{"compound": "Pb2CdS2Se", "space_group": "P-3m1", "method": "DFT (PBEsol)", "entropy S at T = 298.15 K [J/(mol K)]": 268.20}
{"compound": "GaSe", "space_group": "C2/m", "experiment": "GaSe (phase not stated): heat capacity = 48.6 J/(mol K) (single crystal, 298.15 K, calorimetry)", "method": "r²SCAN+rVV10, harmonic, at constant volume", "harmonic heat capacity C_V at 298 K (r2SCAN) [J/(mol K)]": 47.0}
{"compound": "tetragonal thorium technetium silicide ThTc2Si2", "space_group": "I4/mmm", "method": "PBEsol, harmonic, at constant volume", "harmonic lattice specific heat at 298 K computed with the PBEsol functional [J/(mol K)]": 111.5}
{"compound": "PtCu2", "space_group": "Immm", "method": "PET-OMAD-S (machine-learned potential)", "lowest zone-center optical phonon frequency (negative if imaginary) [cm⁻¹]": 128.9, "mean linear expansion coefficient α at 300 K [ppm/°C]": 15.21, "thermodynamic Grüneisen parameter γ_th at 300 K": 2.707, "C_p(300 K) [J/(mol K)]": 74.01, "entropy S at T = 298.15 K [J/(mol K)]": 107.40}